[DFT (PBEsol)] Al2Ga2P2NSb [Pmm2]: density of states N(E) averaged over approximately EF ± 0.2 eV = 0.114 states/eV per atom
[HISS] Li4Ba3Bi4 [C2/m]: density of states N(E) averaged over approximately EF ± 0.4 eV = 0.094 states/eV per atom
[DFT (r2SCAN)] Zr3RhGa5 [P-62m]: imaginary part of the dielectric constant due to interband transitions at 0.5 eV = 21, imaginary part of the dielectric constant due to interband transitions at 0.75 eV = 24, imaginary part of the dielectric constant due to interband transitions at 1 eV = 22, imaginary part of the dielectric constant due to interband transitions at 1.25 eV = 19, imaginary part of the dielectric constant due to interband transitions at 1.5 eV = 21, imaginary part of the dielectric constant due to interband transitions at 2 eV = 24
[DFT (r2SCAN)] NiTa4S8 [P63/mmc]: volume per atom = 17.8 A^3/atom